First-principles data

Crystal & Symmetry & Case & Functional & Calculated band gap [eV] & measured \\
\hline
Ir1 O9 P3 & Cc & - & HSE & 4.30 & - \\
Hf1 Mg1 O8 Sb2 & Immm & - & r²SCAN & 2.47 & - \\
Ca1 Na1 O4 Ta1 & Cmcm & - & HSE & 5.60 & - \\
Tl2MoOF5 & I4mm & - & HSE & 3.12 & - \\
CaAg2Se2 & P-3m1 & - & HSE & 1.47 & - \\
Al1 N2 Sc1 & Pmc2$_1$ & - & AM05 & 1.68 & - \\
Al8 B16 Bi7 Mo1 O48 & C2 & - & HSE & 3.74 & - \\
yttrium oxycarbonate & Cmcm & - & GW (G0W0@r2SCAN) & 6.97 & - \\
Ag1 In1 Se1 Te1 & R3m & - & HSE & 0.00 & - \\
N2 Zr3 & R$\bar{3}$c & - & HSE & 0.00 & - \\
arsenic triiodide & R$\bar{3}$ & cell and ions relaxed in r2SCAN+rVV10 & G0W0@r2SCAN & 3.11 & band gap = 2.31 eV (90 K, indirect, optical absorption) \\
211 MAX phase Zr$_2$AlC & - & - & r2SCAN+SOC & 0.00 & - \\
olivine-type Mg$_2$SiSe$_4$ & - & - & r²SCAN & 2.62 & - \\
Ca1 Cr1 O3 & Pnma & - & r2SCAN+U & 0.64 & - \\
Sb2 Sc3 Te1 & P6$_3$/mmc & - & HSE & 0.00 & - \\
Ce3 K4 Se8 Th1 & R$\bar{3}$m & - & r2SCAN+rVV10 & 0.00 & - \\
iridium diselenide & Pnma & - & HSE & 0.68 & optical gap = 1.0 eV (298 K, approximate) \\
Cu1 Ni1 O3 Zn1 & Cmcm & - & r2SCAN+U & 0.31 & - \\
Cl3 I3 Zr2 & Amm2 & - & r2SCAN+rVV10 & 0.29 & - \\
cadmium hafnate & Pnma & - & HSE & 4.06 & - \\
Tl6SnBr8 & R-3 & - & HSE & 3.24 & - \\
S1 Zr2(11$\bar{2}$0) & P$\bar{3}$m1 & 14.1 Å thick & HISS & 0.00 & - \\
Al1 Fe1 N2 & P$\bar{4}$m2 & - & HSE & 2.16 & - \\
Ba2 F8 Re1 & C2/m & - & r²SCAN & 2.54 & - \\
C2 Mo1 V2 & R$\bar{3}$m & lattice fixed to that of ZrV$_2$C$_2$ & r2SCAN+rVV10+SOC & 0.00 & - \\
Au1 Co1 Pd6 & P4/mmm & - & HSE & 0.00 & - \\
Ag1 Al1 Cu1 & P2$_1$/m & - & vdW-DF-C09 & 0.00 & - \\
Ge2 Hf1 Ni1 & P4/nmm & - & HSE & 0.00 & - \\
Mg1 Nb4 Se8 & C2/m & - & r²SCAN & 0.00 & - \\
Sr8ON3 & P63mc & - & HSE & 0.00 & - \\
CaO2 & I4/mmm & - & GW (G0W0@r2SCAN) & 6.42 & - \\
Br1 Ca1 O1 & C2/m & 2D form, 3-layer & GGA-PBEsol & 3.00 & - \\